Calculated properties

At the r²SCAN level, HfNiRuZn (Pmmm) shows a cell volume V of 57.08 Å³ and a number of atoms in the cell of 4.

According to LDA, KPbIrH6 (P3m1) has a cell volume V of 107.2 Å³, a number of atoms in the cell of 9 and a volume per atom of 11.91 Å³.